compound  space group  method  result
ThZnAsN  P4/nmm  r2SCAN  cell volume 151.4 Å³; number of formula units Z 2
Mg4Hg4S5Se3  R3m  PBEsol  volume of the conventional unit cell (hexagonal axes) 1215 Å³; number of atoms in the cell 48
monoclinic CsSc₄Se₄S₂  P2/m  r2SCAN  cell volume V 295.2 Å³; number of formula units Z 1
cubic Be₁₂Si₈BAsO₂₄  P4̄3m  r2SCAN  unit cell volume 437.5 Å³; number of atoms in the cell 46
Ba2VPtO6  Fm-3m  PBE+U  volume of the unit cell 529.6 Å³; number of formula units Z 4; volume per atom 13.24 Å³
cubic barium hexafluorohafnate  Fm3̄m  PBE0  unit-cell volume 781.4 Å³; number of formula units Z 4; volume per atom 24.42 Å³
tetragonal Zr₂VSi₂  P4/mbm  r2SCAN  volume of the conventional unit cell (Z = 2) 171.1 Å³
cubic lanthanum diiodide  Fm3̄m  PET-MAD-S 1.6 (machine-learned potential)  unit cell volume (12 atoms) 475.0 Å³
orthorhombic CaYZn₁₀  Pmmm  r2SCAN  cell volume (Z = 1) 201.2 Å³
orthorhombic La₃Ni  Pnma  r2SCAN  unit cell volume (Z = 4) 488.0 Å³
D019 MoIr₃  -  CHGNet 0.3.0 (machine-learned potential)  volume of the conventional unit cell 117.6 Å³; number of formula units Z 2
orthorhombic Hf₆ZnC₄  Cmcm  r2SCAN  unit cell volume 637.6 Å³; number of formula units Z 4; volume per atom 14.49 Å³